LiFe₅O₈ [R3m, rhombohedral] | HSE | unit-cell volume (hexagonal axes): 875.3 Å³ | number of atoms in the cell: 84 | volume per atom: 10.42 Å³
Hg₂NaAlAs₂ [Ibam, orthorhombic] | GGA-PBE | conventional cell volume (Z = 4): 614.2 Å³